crystal & symmetry & theory & unit cell volume [Å³] & number of formula units Z \\
\hline
TaNbV3 & Cm & PET-MAD-S 1.6 (machine-learned potential) & 155.5 & 2 \\
Nb2Hf2S7Te & Pm & HSE06+D3(BJ) & 246.2 & 1 \\